Calculations on the (112) surface of ThAuAl2 (Cmcm) with the study of adsorption in HSE06 (starting from r²SCAN's structures) yield a COOH adsorption energy (HSE06) of -2.00 eV, a HCOO adsorption energy (HSE06) of -3.32 eV and an adsorption energy of COOH relative to that of HCOO at the HSE06 level of 1.328 eV.